We ran SevenNet-0 (machine-learned potential) on NbZn<sub>2</sub>Co intermetallic (No. 123) and found that its bulk modulus K is 173 GPa. We ran r2SCAN meta-GGA on BaGa<sub>2</sub>B<sub>2</sub>O<sub>7</sub> (No. 63) and found that its conduction-band effective mass along c is 0.39 m_0, its electron effective mass along the b axis is 0.48 m_0 and its electron effective mass along the a axis is 0.49 m_0.